First-principles data

| formula | symmetry | functional | result |
|---|---|---|---|
| monoclinic strontium plumbate | C2/m, No. 12 | PBEsol | conventional cell volume (20 atoms) 326.7 Å³ |
| orthorhombic Y4Ni3Ge12 | Pmm2, No. 25 | r2SCAN | conventional cell volume (Z = 1) 350.9 Å³ |